DFT results

[optB88-vdW] CsH6InRu (No. 149): volume of the conventional unit cell (9 atoms) = 131.6 Å³, volume per atom = 14.62 Å³
[GGA-PBEsol] AuPdSn2 (No. 164): volume of the conventional unit cell = 83.44 Å³, number of atoms in the cell = 4, volume per atom = 20.86 Å³
[r²SCAN] Ni2Th (No. 65): volume of the conventional unit cell (6 atoms) = 108.7 Å³
[GGA-PBEsol] Cl6InKTiTl (No. 146): volume of the conventional unit cell (hexagonal axes) = 857.8 Å³, number of atoms in the cell = 30, volume per atom = 28.59 Å³
[PET-OMat-S (machine-learned potential)] MoOS (P4/nmm): volume of the conventional unit cell = 102.8 Å³, number of formula units Z = 2, volume per atom = 17.13 Å³
[GGA-PBEsol] CeMoSi (No. 129): volume of the conventional unit cell = 116.3 Å³, number of formula units Z = 2, volume per atom = 19.38 Å³
[PET-OMat-S (machine-learned potential)] Cu3GaTi2 (No. 166): volume of the conventional unit cell (hexagonal axes) = 254.5 Å³, number of atoms in the cell = 18
[PET-MAD-S 1.6 (machine-learned potential)] C5Si4Sn (No. 156): volume of the conventional unit cell = 114.8 Å³, number of atoms in the cell = 10
[GGA-PBEsol] AlInRhZr7 (No. 123): volume of the conventional unit cell = 402.6 Å³, number of atoms in the cell = 20, volume per atom = 20.13 Å³
[SevenNet-0 (machine-learned potential)] Ca2F6Hg (No. 71): volume of the conventional unit cell = 258.0 Å³, number of formula units Z = 2
[r²SCAN] cotunnite HfO2 (Pnma): volume of the conventional unit cell (12 atoms) = 118.9 Å³, volume per atom = 9.905 Å³
[GFN1-xTB (tight binding)] Ag7Ge (No. 225): volume of the conventional unit cell (Z = 4) = 597.0 Å³
[r²SCAN] AsPS4 (No. 9): volume of the conventional unit cell (24 atoms) = 718.3 Å³
[PBE+D3(BJ)] 1T-HfSe2 (No. 164): volume of the conventional unit cell (3 atoms) = 72.59 Å³
[non-SCC DFTB (tight binding)] O2Si (No. 46): volume of the conventional unit cell (Z = 8) = 402.5 Å³, volume per atom = 16.77 Å³
[HISS+SOC] AsBa2NSr (No. 123): volume of the conventional unit cell = 148.8 Å³, number of formula units Z = 1, volume per atom = 29.75 Å³